First-principles data

C11H18N6 (space group P-1) / r2SCAN+rVV10 / mean Bader charge (C): 0.61 e / mean Bader charge (H): 0.04 e / mean Bader charge (N): -1.23 e
Ag2HF3 (space group P-1) / r2SCAN / mean Bader charge (Ag): 0.76 e / mean Bader charge (H): 0.74 e / mean Bader charge (F): -0.75 e
Pt4AgAu4 (space group I4/mmm) / r2SCAN / mean Bader charge (Pt): -0.07 e / mean Bader charge (Ag): 0.32 e / mean Bader charge (Au): -0.01 e
Zn7In (space group Fm-3m) / r2SCAN / mean Bader charge (Zn): -0.01 e / mean Bader charge (In): 0.08 e
PbIn2ThTe4 (space group P2/m) / r2SCAN+rVV10 / mean Bader charge (Pb): 0.74 e / mean Bader charge (In): 0.54 e / mean Bader charge (Th): 1.98 e / mean Bader charge (Te): -0.95 e
Sr2Ca6Ir (space group Fm-3m) / r2SCAN / mean Bader charge (Sr): 0.74 e / mean Bader charge (Ca): 0.40 e / mean Bader charge (Ir): -3.89 e
MgAl2O4 (space group Imma) / r2SCAN / mean Bader charge (Mg): 1.75 e / mean Bader charge (Al): 2.57 e / mean Bader charge (O): -1.72 e
PrCo4B4 (space group P4_2/n) / r2SCAN / mean Bader charge (Pr): 1.64 e / mean Bader charge (Co): 0.00 e / mean Bader charge (B): -0.41 e